Simulation summary

Task: estimate the harmonic phonons in HSE06 (with PBEsol+U's Born charges) result for Ge2VO6 [P42/mnm] (element: V).
Answer: ω_upper/ω_lower of the lowest phonon gap (HSE06, 1 if none) 1, HSE06 zero-point energy 82.9 meV atom⁻¹, S_vib (298 K, HSE06) 121.5 J/(mol K), lattice heat capacity at 298 K from HSE06 harmonic phonons 153.0 J/(mol K), mean vibration frequency ⟨ω⟩ of vanadium atoms at the HSE06 level 335 1/cm and ⟨F⟩_V (HSE06) 409 N/m

Q: What does PBEsol+DMFT give for NbTeS4 [#12]?
A: The coefficient of the T-linear term in the electronic heat capacity is 11.364 mJ/(mol K²).

Q: What does r2SCAN, harmonic, at constant volume give for NdPaO4 [#141]?
A: The molar heat capacity at constant volume at 298 K (harmonic, r²SCAN) is 120.6 J/(mol K).

Q: What does r2SCAN give for Sc2ZrPd [#123]?
A: The E_hull is 65 meV atom⁻¹, the cohesive energy (E_coh) is 4.89 eV atom⁻¹, the density of states at the Fermi energy is 0.81 per eV per atom, the bare Sommerfeld coefficient is 7.64 mJ/(mol K²) and the mass per unit volume is 5.72 g/cm³.

Q: What does r2SCAN give for HfAu2Zn8 [#71]?
A: The E_hull is 76 meV atom⁻¹, the cohesive energy (E_coh) is 2.41 eV atom⁻¹, the density of states at the Fermi energy is 0.26 per eV per atom, the bare Sommerfeld coefficient is 6.7 mJ/(mol K²), the mass per unit volume is 10.35 g/cm³ and the formation energy with SOC is -0.150 eV atom⁻¹.

Q: What does r2SCAN+U give for PrCrO3 [Pnma]?
A: The vibrational entropy at 50 K is 5.5 J/(mol K), the vibrational entropy at 100 K is 21.5 J/(mol K), the vibrational entropy at 200 K is 60.5 J/(mol K), the vibrational entropy at 298 K is 95.0 J/(mol K), the vibrational entropy at 600 K is 170.5 J/(mol K) and the vibrational entropy at 1000 K is 231.5 J/(mol K).

Task: estimate the r2SCAN result for GeSi3 [P-4m2].
Answer: mean atomic volume Vat (T = 300 K) 20.85 Å^3/atom, density ρ at room temperature 3.12 g/cm³, B_static 91 GPa, bulk modulus (0 K) 89 GPa, bulk modulus (300 K) 89 GPa and Cp at room temperature 82.8 J/(mol K)

Q: What does r2SCAN+U give for Fe3F8·2H2O [P-1]?
A: The vibrational entropy at 50 K is 24 J/(mol K), the vibrational entropy at 100 K is 90 J/(mol K), the vibrational entropy at 200 K is 226 J/(mol K), the vibrational entropy at 298 K is 338 J/(mol K), the vibrational entropy at 600 K is 571 J/(mol K) and the vibrational entropy at 1000 K is 762 J/(mol K).

Q: What does r2SCAN give for V5Ge3 [#140]?
A: The E_hull is 0.0 meV atom⁻¹, the cohesive energy (E_coh) is 4.80 eV atom⁻¹, the density of states at the Fermi energy is 0.34 per eV per atom, the bare Sommerfeld coefficient is 6.40 mJ/(mol K²) and the mass per unit volume is 7.09 g/cm³.

Task: estimate the r2SCAN result for Ti3RhIr2 [#65].
Answer: E_hull 26 meV atom⁻¹, cohesive energy (E_coh) 6.51 eV atom⁻¹, density of states at the Fermi energy 0.99 per eV per atom, bare Sommerfeld coefficient 13.98 mJ/(mol K²), mass per unit volume 11.79 g/cm³ and formation energy with SOC -0.885 eV atom⁻¹

Q: What does r2SCAN+rVV10 give for Ca4P2Te [#122]?
A: The heat capacity at 50 K and constant volume is 45.5 J/(mol K), the heat capacity at 100 K and constant volume is 107.8 J/(mol K), the heat capacity at 200 K and constant volume is 151.9 J/(mol K), the heat capacity at 298 K and constant volume is 163.8 J/(mol K), the heat capacity at 600 K and constant volume is 171.5 J/(mol K) and the heat capacity at 1000 K and constant volume is 173.6 J/(mol K).

Q: What does PBEsol+DMFT give for MnFeSi4 [#123]?
A: The coefficient of the T-linear term in the electronic heat capacity is 19.878 mJ/(mol K²).

Q: What does PBEsol+DMFT give for Ti6Ga2C [#123]?
A: The coefficient of the T-linear term in the electronic heat capacity is 32.958 mJ/(mol K²).

Task: estimate the r2SCAN+rVV10 result for Ca3Bi2Te6 [#166].
Answer: heat capacity at 50 K and constant volume 141 J/(mol K), heat capacity at 100 K and constant volume 222 J/(mol K), heat capacity at 200 K and constant volume 258 J/(mol K), heat capacity at 298 K and constant volume 267 J/(mol K), heat capacity at 600 K and constant volume 273 J/(mol K) and heat capacity at 1000 K and constant volume 274 J/(mol K)

Q: What does PET-OMAD-S (machine-learned potential) give for Ta3Rh [Pm-3n]?
A: The softest optical mode frequency at q = 0 (negative if unstable) is 94.89 1/cm, the average linear CTE at room temperature is 6.069 ppm/°C, the Grüneisen parameter at room temperature is 1.597, the isobaric heat capacity at room temperature is 97.16 J/(mol K) and the entropy at 298.15 K is 152.56 J/(mol K).

Q: What does r2SCAN give for monazite-type calcium selenate (CaSeO4)?
A: The heat capacity at 50 K and constant volume is 21.6 J/(mol K), the heat capacity at 100 K and constant volume is 54.0 J/(mol K), the heat capacity at 200 K and constant volume is 90.6 J/(mol K), the heat capacity at 298 K and constant volume is 110.4 J/(mol K), the heat capacity at 600 K and constant volume is 135.6 J/(mol K) and the heat capacity at 1000 K and constant volume is 144.0 J/(mol K).

Task: estimate the r2SCAN result for Ca2HfPt4Ga3 [#115].
Answer: E_hull 48 meV atom⁻¹, cohesive energy (E_coh) 5.15 eV atom⁻¹, density of states at the Fermi energy 0.51 per eV per atom, bare Sommerfeld coefficient 12.0 mJ/(mol K²), mass per unit volume 10.75 g/cm³ and formation energy with SOC -0.960 eV atom⁻¹

Q: What does r2SCAN give for CaCoNiAs2 [#119]?
A: The E_hull is 1 meV atom⁻¹, the cohesive energy (E_coh) is 4.10 eV atom⁻¹, the density of states at the Fermi energy is 0.37 per eV per atom, the bare Sommerfeld coefficient is 4.35 mJ/(mol K²) and the mass per unit volume is 6.25 g/cm³.

Task: estimate the r2SCAN result for Ba2Pt3ZnSi4 [#115].
Answer: E_hull 121 meV atom⁻¹, cohesive energy (E_coh) 4.87 eV atom⁻¹, density of states at the Fermi energy 0.44 per eV per atom, bare Sommerfeld coefficient 10.3 mJ/(mol K²), mass per unit volume 8.73 g/cm³ and formation energy with SOC -0.733 eV atom⁻¹

Q: What does r2SCAN give for Na6CoSe4 [#186]?
A: The heat capacity at 50 K and constant volume is 100 J/(mol K), the heat capacity at 100 K and constant volume is 196 J/(mol K), the heat capacity at 200 K and constant volume is 250 J/(mol K), the heat capacity at 298 K and constant volume is 263 J/(mol K), the heat capacity at 600 K and constant volume is 272 J/(mol K) and the heat capacity at 1000 K and constant volume is 273 J/(mol K).

Task: estimate the r2SCAN result for V2CrCo [#123].
Answer: E_hull 48 meV atom⁻¹, cohesive energy (E_coh) 4.46 eV atom⁻¹, density of states at the Fermi energy 0.84 per eV per atom, bare Sommerfeld coefficient 7.88 mJ/(mol K²) and mass per unit volume 7.30 g/cm³

Q: What does PBEsol+DMFT give for TiVP [#189]?
A: The coefficient of the T-linear term in the electronic heat capacity is 12.576 mJ/(mol K²).

Task: estimate the PBEsol+DMFT result for CrRhNi6 [#69].
Answer: coefficient of the T-linear term in the electronic heat capacity 44.048 mJ/(mol K²)

Task: estimate the r2SCAN result for Rb2Zn3O4 [C2/c].
Answer: heat capacity at 50 K and constant volume 53.1 J/(mol K), heat capacity at 100 K and constant volume 108.0 J/(mol K), heat capacity at 200 K and constant volume 167.4 J/(mol K), heat capacity at 298 K and constant volume 192.6 J/(mol K), heat capacity at 600 K and constant volume 215.1 J/(mol K) and heat capacity at 1000 K and constant volume 221.4 J/(mol K)

Q: What does r2SCAN+rVV10 give for Ag2GaAlSe4 [#82]?
A: The heat capacity at 50 K and constant volume is 78.4 J/(mol K), the heat capacity at 100 K and constant volume is 132.8 J/(mol K), the heat capacity at 200 K and constant volume is 174.4 J/(mol K), the heat capacity at 298 K and constant volume is 187.2 J/(mol K), the heat capacity at 600 K and constant volume is 196.0 J/(mol K) and the heat capacity at 1000 K and constant volume is 198.4 J/(mol K).

Q: What does r2SCAN give for NbNi3 [#69]?
A: The average linear CTE at room temperature is 8.869 ppm/°C, the Grüneisen parameter at room temperature is 1.889, the isobaric heat capacity at room temperature is 95.20 J/(mol K) and the entropy at 298.15 K is 115.12 J/(mol K).

Task: estimate the r2SCAN result for K3CePa2O9 [#164].
Answer: E_hull 70 meV atom⁻¹, cohesive energy (E_coh) 6.08 eV atom⁻¹, density of states at the Fermi energy 0.54 per eV per atom, bare Sommerfeld coefficient 19.1 mJ/(mol K²), mass per unit volume 5.77 g/cm³ and formation energy with SOC -3.124 eV atom⁻¹

Task: estimate the r2SCAN result for Lu2WO6 [P2/c].
Answer: vibrational entropy at 50 K 13.5 J/(mol K), vibrational entropy at 100 K 48.6 J/(mol K), vibrational entropy at 200 K 120.6 J/(mol K), vibrational entropy at 298 K 181.8 J/(mol K), vibrational entropy at 600 K 315.9 J/(mol K) and vibrational entropy at 1000 K 424.8 J/(mol K)

Task: estimate the r2SCAN+U result for SrFe4Am3O12 [#6].
Answer: E_hull 31 meV atom⁻¹, density of states at the Fermi energy 0.42 per eV per atom, bare Sommerfeld coefficient 20.0 mJ/(mol K²), mass per unit volume 8.67 g/cm³ and formation energy with SOC -2.536 eV atom⁻¹

Q: What does r2SCAN give for Y17Mg11Pt8 [Pmmm]?
A: The E_hull is 6 meV atom⁻¹, the cohesive energy (E_coh) is 4.44 eV atom⁻¹, the density of states at the Fermi energy is 0.73 per eV per atom, the bare Sommerfeld coefficient is 61.6 mJ/(mol K²), the mass per unit volume is 6.12 g/cm³ and the formation energy with SOC is -0.697 eV atom⁻¹.

Q: What does r2SCAN+rVV10 give for La2SnTe [#15]?
A: The E_hull is 11 meV atom⁻¹, the cohesive energy (E_coh) is 5.04 eV atom⁻¹, the density of states at the Fermi energy is 0.17 per eV per atom, the bare Sommerfeld coefficient is 1.64 mJ/(mol K²), the mass per unit volume is 6.24 g/cm³ and the formation energy with SOC is -1.431 eV atom⁻¹.

Q: What does r2SCAN give for Sc6N2S [#12]?
A: The E_hull is 101 meV atom⁻¹, the cohesive energy (E_coh) is 5.43 eV atom⁻¹, the density of states at the Fermi energy is 0.68 per eV per atom, the bare Sommerfeld coefficient is 14.31 mJ/(mol K²) and the mass per unit volume is 3.45 g/cm³.